DFT results

Crystal & Space group & System & Theory & Remark & Result & lab value \\
\hline
MgCoPdO4 & Imma & - & r2SCAN+U & - & phonon contribution to the entropy (T = 50 K) 4.9 J/(mol K); phonon contribution to the entropy (T = 100 K) 22.4 J/(mol K); phonon contribution to the entropy (T = 200 K) 70.7 J/(mol K); phonon contribution to the entropy (T = 298 K) 117.6 J/(mol K); phonon contribution to the entropy (T = 600 K) 221.2 J/(mol K); phonon contribution to the entropy (T = 1000 K) 306.6 J/(mol K) & - \\
Zr4NiGa & P4/mcc & at 6 GPa & PBEsol+DMFT & - & γ_el 16.032 mJ/(mol K²) & - \\
MnIr2Al4 & R-3m & - & r²SCAN & - & formation energy relative to the convex hull 0.0 meV per atom; E_coh 5.40 eV per atom; electronic density of states at the Fermi level N(E_F) 0.26 per eV per atom; γ_band 4.20 mJ/(mol K²); ρ 8.71 g/cm3; heat of formation with spin-orbit effects included -0.839 eV per atom & - \\
monoclinic Ga2S3 & Cc & - & r²SCAN & - & phonon contribution to the entropy (T = 50 K) 14.5 J/(mol K); phonon contribution to the entropy (T = 100 K) 45.0 J/(mol K); phonon contribution to the entropy (T = 200 K) 100.0 J/(mol K); phonon contribution to the entropy (T = 298 K) 142.0 J/(mol K); phonon contribution to the entropy (T = 600 K) 223.5 J/(mol K); phonon contribution to the entropy (T = 1000 K) 286.0 J/(mol K) & standard entropy = 139.75 J/(mol K) (298 K) \\
Mo4Cu & P-1 & - & PBEsol+DMFT & - & γ_el 11.470 mJ/(mol K²) & - \\
NiCrTe4 & P2/m & - & r2SCAN+rVV10 & - & formation energy relative to the convex hull 23 meV per atom; E_coh 3.40 eV per atom; electronic density of states at the Fermi level N(E_F) 0.34 per eV per atom; γ_band 4.74 mJ/(mol K²); ρ 7.00 g/cm3; heat of formation with spin-orbit effects included -0.294 eV per atom & - \\
amorphous W65Al19Ni16 & - & - & r²SCAN & a learned potential made the glass; some cells are partly ordered & S_vib at room temperature 4.07 k_B per atom; zero-point energy 32.7 meV per atom & - \\
V2Ni3Ru & Cmmm & - & r²SCAN & - & formation energy relative to the convex hull 77 meV per atom; E_coh 5.11 eV per atom; electronic density of states at the Fermi level N(E_F) 0.90 per eV per atom; γ_band 12.72 mJ/(mol K²); ρ 8.92 g/cm3 & - \\
Sr2Ni16Ga & R3m & - & r²SCAN & - & formation energy relative to the convex hull 58 meV per atom; E_coh 4.28 eV per atom; electronic density of states at the Fermi level N(E_F) 1.01 per eV per atom; γ_band 45.2 mJ/(mol K²); ρ 7.99 g/cm3 & - \\
(1 0 0) LaRhPtAl2 surface & P4/nmm & 6.5 Å film & PBEsol+DMFT & - & γ_el 6.420 mJ/(mol K²) & - \\
amorphous SnO2-ZnO-SiO2-In2O3 (31.9 mol% ZnO, 14.9 mol% SiO2 and 6.4 mol% In2O3, balance SnO2) & - & - & r2SCAN+rVV10 & a learned potential made the glass & S_vib at room temperature 2.41 k_B per atom; zero-point energy 70.9 meV per atom & - \\
MgTiAuPt & F-43m & - & PBEsol+DMFT & - & γ_el 8.212 mJ/(mol K²) & - \\
NiIrGa & P3m1 & - & r²SCAN & - & formation energy relative to the convex hull 34 meV per atom; E_coh 5.16 eV per atom; electronic density of states at the Fermi level N(E_F) 0.51 per eV per atom; γ_band 3.63 mJ/(mol K²); ρ 13.82 g/cm3; heat of formation with spin-orbit effects included -0.278 eV per atom & - \\
CuW3 & Immm & - & PBEsol+DMFT & - & γ_el 6.224 mJ/(mol K²) & - \\
MgCu2VTe4 & I-42m & - & PBEsol+DMFT & - & γ_el 58.192 mJ/(mol K²) & - \\
Ta3WCo2 & Fmm2 & -0.75% biaxial strain in the (001) plane & PBEsol+DMFT & - & γ_el 12.918 mJ/(mol K²) & - \\
Cs2UNb3O12 & R-3m & - & r²SCAN & - & formation energy relative to the convex hull 70 meV per atom; E_coh 6.13 eV per atom; electronic density of states at the Fermi level N(E_F) 0.37 per eV per atom; γ_band 15.7 mJ/(mol K²); ρ 5.32 g/cm3; heat of formation with spin-orbit effects included -2.810 eV per atom & - \\
Fe10B4GaGe & I422 & - & PBEsol+DMFT & - & γ_el 248.0 mJ/(mol K²) & - \\
ZrNiP & P63/mmc & - & PBEsol+DMFT & - & γ_el 5.277 mJ/(mol K²) & - \\
BaLa2Ir & R-3m & - & r²SCAN & - & formation energy relative to the convex hull 28 meV per atom; E_coh 4.74 eV per atom; electronic density of states at the Fermi level N(E_F) 0.72 per eV per atom; γ_band 6.76 mJ/(mol K²); ρ 6.08 g/cm3; heat of formation with spin-orbit effects included -0.463 eV per atom & - \\
RbPtSi & Cmce & - & r²SCAN & - & formation energy relative to the convex hull 0.0 meV per atom; E_coh 4.27 eV per atom; electronic density of states at the Fermi level N(E_F) 0.23 per eV per atom; γ_band 1.62 mJ/(mol K²); ρ 5.88 g/cm3; heat of formation with spin-orbit effects included -0.553 eV per atom & - \\
NiIn:Cu (6 Cu_Ni per 12 Ni sites) & - & - & r²SCAN & - & reaction volume change ΔV/V_0 (elements → compound) -5.51 %; heat of formation (ΔH_form) -0.160 eV/atom; E_hull (compound itself excluded from the hull) -0.0060 eV/atom & - \\
MnAlO(PO4) & P21/c & - & r2SCAN+U & - & Cv (T = 50 K) 19.2 J/(mol K); Cv (T = 100 K) 52.0 J/(mol K); Cv (T = 200 K) 100.0 J/(mol K); Cv (T = 298 K) 130.4 J/(mol K); Cv (T = 600 K) 172.8 J/(mol K); Cv (T = 1000 K) 188.8 J/(mol K) & - \\
Pr4O4Se3 & Amm2 & - & r²SCAN & - & phonon contribution to the entropy (T = 50 K) 35 J/(mol K); phonon contribution to the entropy (T = 100 K) 109 J/(mol K); phonon contribution to the entropy (T = 200 K) 234 J/(mol K); phonon contribution to the entropy (T = 298 K) 326 J/(mol K); phonon contribution to the entropy (T = 600 K) 505 J/(mol K); phonon contribution to the entropy (T = 1000 K) 641 J/(mol K) & - \\
ZrTaV4 & I-4m2 & - & PBEsol+DMFT & - & γ_el 42.906 mJ/(mol K²) & - \\
Ba2AgSe3 & Cmcm & - & r2SCAN+rVV10 & - & formation energy relative to the convex hull 119 meV per atom; E_coh 4.15 eV per atom; electronic density of states at the Fermi level N(E_F) 0.62 per eV per atom; γ_band 8.76 mJ/(mol K²); ρ 5.55 g/cm3 & - \\
Sr2RhCdN & P4/mmm & - & PBEsol+DMFT & - & γ_el 4.335 mJ/(mol K²) & - \\
Ti2FeRh5 & Pbam & - & r²SCAN & - & formation energy relative to the convex hull 5 meV per atom; E_coh 5.80 eV per atom; electronic density of states at the Fermi level N(E_F) 0.62 per eV per atom; γ_band 11.60 mJ/(mol K²); ρ 9.93 g/cm3 & - \\
ZnTa2O6 & P42/mnm & - & r²SCAN & - & phonon contribution to the entropy (T = 50 K) 16.2 J/(mol K); phonon contribution to the entropy (T = 100 K) 51.3 J/(mol K); phonon contribution to the entropy (T = 200 K) 124.2 J/(mol K); phonon contribution to the entropy (T = 298 K) 185.4 J/(mol K); phonon contribution to the entropy (T = 600 K) 320.4 J/(mol K); phonon contribution to the entropy (T = 1000 K) 429.3 J/(mol K) & - \\
Sc3IrGa3Si2 & P-62m & - & r²SCAN & - & formation energy relative to the convex hull 9 meV per atom; E_coh 4.95 eV per atom; electronic density of states at the Fermi level N(E_F) 0.24 per eV per atom; γ_band 5.04 mJ/(mol K²); ρ 6.47 g/cm3; heat of formation with spin-orbit effects included -0.827 eV per atom & - \\
EuPt4B & P6/mmm & - & r²SCAN & - & formation energy relative to the convex hull 0.0 meV per atom; E_coh 5.95 eV per atom; electronic density of states at the Fermi level N(E_F) 0.98 per eV per atom; γ_band 13.86 mJ/(mol K²); ρ 15.83 g/cm3; heat of formation with spin-orbit effects included -0.740 eV per atom & - \\
CaYAgZn & P4mm & - & r²SCAN & - & formation energy relative to the convex hull 35 meV per atom; E_coh 2.95 eV per atom; electronic density of states at the Fermi level N(E_F) 0.61 per eV per atom; γ_band 5.80 mJ/(mol K²); ρ 5.24 g/cm3 & - \\